Computed values

Compound, Space group, Method, Permittivity at 633 nm (ε1), Permittivity at 633 nm (ε2)
AgTeSe2, P4/mmm, r²SCAN+rVV10, -22, 7.4
La-Rh-Pd-Ga compound LaRhPd2Ga4, R-3m, r2SCAN, -1.4, 14
Zr-Pt-Zn compound Zr3Pt4Zn2, C2/m, r2SCAN, 0.14, 18
Zn-Ga compound ZnGa4, Fmmm, r2SCAN, -50, 15